* perovskite potassium zinc fluoride [Pm3̄m, No. 221]: WC (remark: doubtful) hole mass (harmonic mean over directions) 1.097 m_e
* Cl₆Fr₂KTl₃ [Amm2, No. 38]: HLE17 hole mass (harmonic mean over directions) 1.125 m_e
* Ca₂HgI₄ [R3̄m, No. 166]: DFT (r2SCAN) (remark: doubtful) hole mass (harmonic mean over directions) 4.968 m_e
* ordered Ge₁.₅Sn₀.₅O₃ [R3̄, No. 148]: DFT (r2SCAN) (remark: doubtful) hole mass (harmonic mean over directions) 1.332 m_e, shear modulus (Hill average) 84.69 GPa, Young's modulus (Hill average) 209.7 GPa, elastic constant C11 285.8 GPa, elastic constant C12 101.4 GPa